Calculated properties

- HgCd2O3 in Imm2: r2SCAN + spin-orbit coupling (remark: The undoped crystal's own electrons and holes change the coefficient by 10 μV/K or more up to 10²⁰ per cm³ at 300 K, up to 10²⁰ at 600 K and up to 10²¹ at 900 K, and the second set's often at heavier doping and lower temperature too. Those values, of which some even have their sign reversed, hang on the gap, and on giving electrons and holes the same relaxation time. r2SCAN usually makes a gap too narrow. HSE06 gives these bands a gap of 0.29 eV) intrinsic S_aa(300 K) -87 μV/K, intrinsic S_aa(600 K) -54 μV/K, intrinsic S_aa(900 K) -42 μV/K, thermoelectric power of the undoped crystal parallel to the b axis at 300 K -102 μV/K, thermoelectric power of the undoped crystal parallel to the b axis at 600 K -73 μV/K, thermoelectric power of the undoped crystal parallel to the b axis at 900 K -63 μV/K
- Pd8Ge2Se in C2/m: DFT (r2SCAN) D(E_F) 0.33 per eV per atom
- Nd4Bi3 in I-43d: r2SCAN+rVV10 (remark: 4f moments left out) d ln M/d ln V 3.86, incompressibility K 57.2 GPa
- In2SnTe in I-42d: r2SCAN+rVV10 calculated min. direct gap 0.12 eV, calculated band gap in the presence of spin-orbit coupling 0.00 eV
- LiVSeS in P63mc: DFT (r2SCAN) main component V_zz of the EFG tensor at Li -0.029 ×10²¹ V/m², asymmetry parameter of the electric field gradient at Li 0.12, absolute value of eQV_zz/h at the lithium nucleus 0.028 MHz, maximum lithium nuclear quadrupole resonance (NQR) frequency 0.014 MHz, main component V_zz of the EFG tensor at V 3.49 ×10²¹ V/m², asymmetry parameter of the electric field gradient at V 0.55
- Sr6TeSe3S2 in C2/m, holes: HSE06 + spin-orbit coupling thermopower S with 1e+18 carriers/cm³ at 300 K 437 μV/K, thermopower S with 1e+19 carriers/cm³ at 300 K 246 μV/K, thermopower S with 1e+20 carriers/cm³ at 300 K 98 μV/K, thermopower S with 1e+21 carriers/cm³ at 300 K 24 μV/K
- Mo2CoBe3 in P63/mmc: r2SCAN, harmonic maximum phonon energy ħω_max (r²SCAN) 650 cm-1, r2SCAN frequency of the softest cell-doubling mode (imaginary shown as negative) 99 cm-1, upper-to-lower edge frequency ratio of the lowest phonon band gap (r2SCAN, 1 if no gap) 1.41, harmonic ρc_v(298 K) from r2SCAN 2.975 MJ/(m³·K)
- P-6m2 NbN(10-10) on R3m InGaZnO4(11-20): r2SCAN+rVV10 (remark: this method failed a lab check: work of separation) work of separation per unit area 0.878 J/m²
- Sc4Ru2PdSn in R-3m: DFT (r2SCAN) unscreened intraband plasma energy 3.92 eV, minimum unscreened ħω_p over polarizations 3.79 eV, lowest volume plasmon energy E_p 13.41 eV, solar absorptance at zero transmittance 44 %, visible light transmittance of a 10 nm film 34 %, hyperbolic bandwidth 0.00 eV
- monoclinic LiYO2 in P21/c, electrons: HSE06 + spin-orbit coupling thermopower S with 1e+18 carriers/cm³ at 900 K -546 μV/K, thermopower S with 1e+19 carriers/cm³ at 900 K -349 μV/K, thermopower S with 1e+20 carriers/cm³ at 900 K -166 μV/K
- TaNbMo3 in C2/m: DFT (r2SCAN) calculated band gap in the presence of spin-orbit coupling 0.00 eV
- K2LiIrF6 in Fm-3m: r2SCAN + spin-orbit coupling r2SCAN+SOC band gap 2.66 eV
- Ag15InSn4 in P4/mmm, 119Sn Mössbauer parameters: DFT (r2SCAN) average isomer shift relative to CaSnO3 or SnO2 2.14 mm/s
- NiIr4Ga3 in I4/mmm: DFT (r2SCAN) μ_0M 0.18 T, spin polarisation at the Fermi level -28 %
- Na5P3O10 in C2/c, electrons as charge carriers: HSE06 + spin-orbit coupling thermopower S with 1e+18 carriers/cm³ at 900 K -549 μV/K, thermopower S with 1e+19 carriers/cm³ at 900 K -352 μV/K, thermopower S with 1e+20 carriers/cm³ at 900 K -166 μV/K
- RbSrSb in Pnma: r2SCAN+rVV10 E(VB) − E(VB−1) 0.00 eV
- AuSe3 in Pnma: r2SCAN+rVV10 interband ε_2 at 0.5 eV 16, interband ε_2 at 0.75 eV 8.7, interband ε_2 at 1 eV 5.7, interband ε_2 at 1.25 eV 5.9, interband ε_2 at 1.5 eV 9.3, interband ε_2 at 2 eV 8.5
- Ca2NiPt4Ge3 in P-4m2: DFT (r2SCAN) number of 3d electrons per nickel atom in filled states 8.9, band center ε_3d − E_F of occupied Ni states -1.32 eV, number of 5d electrons per platinum atom in filled states 9.1, band center ε_5d − E_F of occupied Pt states -4.03 eV, number of 4s electrons per germanium atom in filled states 1.5, band center ε_4s − E_F of occupied Ge states -9.42 eV
- LaIn2 in Imma: DFT (r2SCAN) bulk modulus B 58 GPa
- CuCo(PO4)2 in P21/m: r2SCAN+U distance to the convex hull 77 meV per atom, D_calc 3.64 g/cm^3
- Pd13Al2 in P-1: DFT (r2SCAN) atomic volume 14.7 A^3/atom
- AgCrF7 in Pnma: r2SCAN shifted to the HSE06 gap calculated absorption onset energy minus bandgap 0.03 eV, optical absorption edge at 10 μm⁻¹ (direct transitions only) 2.42 eV, direct absorption coefficient at 589 nm 0.00 per μm, η_max of an ideal 0.5 μm thick solar cell (direct transitions only) 14.4 %
- Sr2MnMoO6 in I4/m, (001) surface plane, terminated by half a plane of Sr over O, from the bulk band edges: r2SCAN+U surface ionization potential (IP) 2.66 eV
- B1 PbS, +1% biaxial strain parallel to (111): DFT (LDA) min. optical phonon freq. at Γ (imag. as negative) 70.50 cm-1